DFT results

Calculations on In2Se3-tet on PtSe2 with r²SCAN+rVV10 yield a binding energy per unit area of 13.1 meV Å⁻², an interface spacing of 3.45 Å and an interfacial dipole shift of -0.0560 eV.
Calculations on a vertical AlOCl/PtSTe heterostructure of monolayers with r²SCAN+rVV10 yield a binding energy per unit area of 11.3 meV Å⁻², an interface spacing of 3.72 Å and an interfacial dipole shift of -0.126 eV.
With r²SCAN+rVV10, we obtain for a vertical Mg(OH)2/PdSe2 heterostructure of monolayers a binding energy per unit area of 13.2 meV Å⁻², an interface spacing of 2.32 Å and an interfacial dipole shift of -0.247 eV.
Calculations on CdBr2 on In2Se3-down with r²SCAN+rVV10 yield a binding energy per unit area of 10.2 meV Å⁻², an interface spacing of 3.55 Å and an interfacial dipole shift of -0.0264 eV.
Calculations on a vertical Mo0.5W0.5S2/PtTe2 heterostructure of monolayers with r²SCAN+rVV10 yield a binding energy per unit area of 15.94 meV Å⁻², an interface spacing of 3.569 Å and an interfacial dipole shift of 0.089 eV.
Calculations on a vertical PtSTe/PtSe2 heterostructure of monolayers with r²SCAN+rVV10 yield a binding energy per unit area of 15.3 meV Å⁻², an interface spacing of 3.60 Å and an interfacial dipole shift of -0.265 eV.